First-principles data

According to DFT (r2SCAN), NiIn in which Cu and Sn respectively replace 6 of 12 Ni and 6 of 12 In atoms has a relative formation volume of -6.46 %, a ΔfH of -0.151 eV/atom and an energy above competing phases of 0.0069 eV/atom.